Task: estimate the SevenNet-l3i5 (machine-learned potential) result for ordered Cs1.5K1.5As (space group R-3m).
Answer: cell volume (hexagonal axes, 24 atoms) 1214 Å³

Q: What does MACE-MPA-0 (machine-learned potential) give for HfNbZrTiO8 (space group I-4)?
A: The cell volume (24 atoms) is 268.5 Å³.

Q: What does r2SCAN give for Zr7Cu2Te2 (space group Imm2)?
A: The cell volume is 476.3 Å³, the number of atoms in the cell is 22 and the volume per atom is 21.65 Å³.

Q: What does HSE06 give for SrLa2TiO6 (space group R-3)?
A: The cell volume (hexagonal axes) is 440.1 Å³ and the number of formula units Z is 3.

Q: What does SOGGA11 give for Zr5Cd (space group Cmmm)?
A: The cell volume is 277.3 Å³ and the number of formula units Z is 2.

Q: What does MACE-MPA-0 (machine-learned potential) give for ordered K0.5Li0.5Te (space group P63/mmc)?
A: The cell volume (8 atoms) is 290.3 Å³ and the volume per atom is 36.29 Å³.

Q: What does HSE06 give for Pb3ZnS2Te2 (space group R3m)?
A: The cell volume (hexagonal axes, 24 atoms) is 865.5 Å³.

Task: estimate the r2SCAN result for Na2TcPb (space group R3m).
Answer: cell volume (hexagonal axes, 240 atoms) 6192 Å³

Q: What does r2SCAN give for Ca4YScN4 (space group P-3m1)?
A: The cell volume (Z = 1) is 189.3 Å³.

Task: estimate the PBE result for YScO3 (space group P2/m).
Answer: cell volume 126.2 Å³, number of formula units Z 2 and volume per atom 12.62 Å³

Q: What does r2SCAN give for LaY4AlO9 (space group Cm)?
A: The cell volume is 413.2 Å³ and the number of formula units Z is 2.

Q: What does MACE-MPA-0 (machine-learned potential) give for BeMgCd2Se4 (space group P-42m)?
A: The cell volume (8 atoms) is 205.1 Å³.